Simulation summary

## CaGa3 (space group Pm-3m, cubic)
DFT (r2SCAN) results
unit cell volume (4 atoms): 78.92 Å³
volume per atom: 19.73 Å³

## C3TaWZr (space group P-3m1, trigonal)
DFT (PBEsol) results
cell volume: 134.4 Å³
number of atoms in the cell: 12

## Ta7W (space group Cmmm, orthorhombic)
DFT (r2SCAN) results
cell volume V: 284.8 Å³
number of formula units Z: 2
volume per atom: 17.80 Å³

## LuMgPdPt (space group F-43m)
DFT (r2SCAN) results
cell volume V: 287.0 Å³
number of formula units Z: 4

## AsCa2Cs2P (space group P4mm, tetragonal)
vdW-DF results
volume of the conventional unit cell: 224.2 Å³
number of formula units Z: 1

## Al4InP4Sb (space group Imm2, orthorhombic)
DFT (PBEsol) results
cell volume V: 457.9 Å³
number of formula units Z: 2

## Cd2HgS2Se (space group P3m1, trigonal)
PET-OMat-S (machine-learned potential) results
unit-cell volume: 165.9 Å³
number of atoms in the cell: 6

## Cr3P (space group I-42m, tetragonal)
DFT (PBEsol) results
volume of the unit cell: 355.6 Å³
number of formula units Z: 8
volume per atom: 11.11 Å³

## BaRhCu2 (space group R-3m)
DFT (r2SCAN) results
volume of the unit cell (hexagonal axes): 258.8 Å³
number of atoms in the cell: 12

## Bi4CdGa4Se (space group R3m, rhombohedral)
hybrid DFT (HSE06) results
cell volume V (hexagonal axes, Z = 3): 944.9 Å³
volume per atom: 31.50 Å³

## Cd3Hg2S5 (space group Imm2, orthorhombic)
PET-OMat-S (machine-learned potential) results
unit cell volume: 529.4 Å³
number of formula units Z: 2

## Bi2GdLi2Na (space group P-3m1, trigonal)
DFT (r2SCAN) results
unit cell volume: 147.0 Å³
number of atoms in the cell: 6
volume per atom: 24.50 Å³